crystal, symmetry, functional, result
AgAuS3, P21/c, DFT-r2SCAN, mean Bader charge on silver atoms 0.46 e; mean Bader charge on gold atoms 0.13 e; mean Bader charge on sulfur atoms -0.20 e
O6ScY3, R-3, DFT-r2SCAN, mean Bader charge on yttrium atoms 2.21 e; mean Bader charge on scandium atoms 2.09 e; mean Bader charge on oxygen atoms -1.45 e
Tl2SnSeS, P21/m, r2SCAN+rVV10, mean Bader charge on thallium atoms 0.52 e; mean Bader charge on tin atoms 0.81 e; mean Bader charge on selenium atoms -0.87 e; mean Bader charge on sulfur atoms -0.98 e
In3IrSc3Sn2, P-62m, DFT-r2SCAN, mean Bader charge on scandium atoms 1.50 e; mean Bader charge on iridium atoms -1.87 e; mean Bader charge on indium atoms 0.08 e; mean Bader charge on tin atoms -1.44 e
I6Na2PuRb, R3, r2SCAN+U, mean Bader charge on rubidium atoms 0.84 e; mean Bader charge on sodium atoms 0.88 e; mean Bader charge on plutonium atoms 1.82 e; mean Bader charge on iodine atoms -0.74 e
Er2Cu2In, P4/mbm, DFT-r2SCAN, mean Bader charge on erbium atoms 1.49 e; mean Bader charge on copper atoms -1.12 e; mean Bader charge on indium atoms -0.75 e
Ca2Pt4CuP3, P-4m2, DFT-r2SCAN, mean Bader charge on calcium atoms 1.45 e; mean Bader charge on platinum atoms -0.67 e; mean Bader charge on copper atoms 0.19 e; mean Bader charge on phosphorus atoms -0.14 e
O10Sr2W3, C2/m, r2SCAN+U, mean Bader charge on strontium atoms 1.70 e; mean Bader charge on tungsten atoms 2.97 e; mean Bader charge on oxygen atoms -1.23 e
urusovite (AlAsCuO5), -, DFT-r2SCAN, mean Bader charge on copper atoms 1.27 e; mean Bader charge on aluminum atoms 2.58 e; mean Bader charge on arsenic atoms 2.89 e; mean Bader charge on oxygen atoms -1.35 e
Ca2ZrRh3, Cmmm, DFT-r2SCAN, mean Bader charge on calcium atoms 1.27 e; mean Bader charge on zirconium atoms 1.62 e; mean Bader charge on rhodium atoms -1.39 e
BaRhP, P213, DFT-r2SCAN, mean Bader charge on barium atoms 1.25 e; mean Bader charge on rhodium atoms -0.57 e; mean Bader charge on phosphorus atoms -0.68 e
Au4Cu2La3, C2/m, DFT-r2SCAN, mean Bader charge on lanthanum atoms 1.62 e; mean Bader charge on copper atoms -0.29 e; mean Bader charge on gold atoms -1.07 e